Calculated properties

1. zinc-blende GaAs (F-43m), B on Ga's site next to Ga on As's site: HSE06 hybrid DFT (remark: B_Ga–Ga_As can rearrange into a lower defect; shallow levels aren't counted) most positive stable charge state 1 e